Within r2SCAN + spin-orbit coupling, As1 Hg1 K1 (space group P6_3/mmc) (remark: The undoped crystal's own electrons and holes change the coefficient by 10 μV/K or more up to 10²⁰ per cm³ at 300 K, up to 10²⁰ at 600 K and up to 10²⁰ at 900 K, and the second set's often at heavier doping and lower temperature too. Those values, of which some even have their sign reversed, hang on the gap, and on giving electrons and holes the same relaxation time. r2SCAN usually makes a gap too narrow) is found to have a Seebeck coefficient along a at zero doping and T = 300 K of -77 μV K⁻¹, a Seebeck coefficient along a at zero doping and T = 600 K of -80 μV K⁻¹, a Seebeck coefficient along a at zero doping and T = 900 K of -75 μV K⁻¹, a Seebeck coefficient S_c of the undoped material at 300 K of 26 μV K⁻¹, a Seebeck coefficient S_c of the undoped material at 600 K of 32 μV K⁻¹ and a Seebeck coefficient S_c of the undoped material at 900 K of 58 μV K⁻¹.
Within r2SCAN meta-GGA, O5 Pd1 Pr2 Ra1 (space group P4/mbm) is found to have an in-plane (ab) hole effective mass of 5.8 m_e and a c-axis hole mass m_h,c of 2.9 m_e.
Holes in Ba3Mg2Sb4 (space group C2/m) was studied in HSE06 + spin-orbit coupling, where its thermoelectric power at 300 K and a carrier density of 1e+18 cm⁻³ equals -16 μV K⁻¹, its thermoelectric power at 300 K and a carrier density of 1e+19 cm⁻³ equals 3 μV K⁻¹ and its thermoelectric power at 300 K and a carrier density of 1e+20 cm⁻³ equals 74 μV K⁻¹.
Ba2In7Ga (space group P-4m2) was studied in r2SCAN meta-GGA, where its imaginary dielectric function ε_2 (interband only) at 0.5 eV equals 52, its imaginary dielectric function ε_2 (interband only) at 0.75 eV equals 29, its imaginary dielectric function ε_2 (interband only) at 1 eV equals 24, its imaginary dielectric function ε_2 (interband only) at 1.25 eV equals 27, its imaginary dielectric function ε_2 (interband only) at 1.5 eV equals 27 and its imaginary dielectric function ε_2 (interband only) at 2 eV equals 25.